Computed values

| Formula | Space group | Theory | Constant-volume heat capacity (Cv, 50 K) [J/(mol K)] | Constant-volume heat capacity (Cv, 100 K) [J/(mol K)] | Constant-volume heat capacity (Cv, 200 K) [J/(mol K)] | Constant-volume heat capacity (Cv, 298 K) [J/(mol K)] | Constant-volume heat capacity (Cv, 600 K) [J/(mol K)] | Constant-volume heat capacity (Cv, 1000 K) [J/(mol K)] | experiment |
|---|---|---|---|---|---|---|---|---|---|
| ScTi2VO6 | P1 | r2SCAN+U | 13 | 59 | 145 | 189 | 232 | 243 | - |
| MgCdTe2 | Pmn21 | r2SCAN+rVV10 | 45.6 | 72.8 | 90.8 | 95.6 | 98.8 | 99.2 | - |
| Na2MnCl4 | Pbam | r2SCAN+U | 56.7 | 119.7 | 157.5 | 166.6 | 172.2 | 173.6 | - |
| V2GaC MAX phase | - | DFT-r2SCAN | 10.0 | 34.0 | 63.6 | 77.6 | 92.8 | 97.2 | - |
| Nb3Te4 | P63/m | r2SCAN+rVV10 | 58.8 | 120.4 | 157.5 | 166.6 | 172.2 | 173.6 | - |
| hcp Ag | P63/mmc | DFT-r2SCAN | 12.6 | 20.5 | 23.7 | 24.4 | 24.8 | 24.9 | Ag (Fm-3m): heat capacity = 24.8 J/(mol K) (normal conditions) |
| AgZnPS4 | Pna21 | DFT-r2SCAN | 46.2 | 88.9 | 133.7 | 152.6 | 168.0 | 172.2 | - |
| PBr7 | Pnma | r2SCAN+rVV10 | 106.4 | 148.8 | 176.8 | 187.2 | 196.0 | 198.4 | - |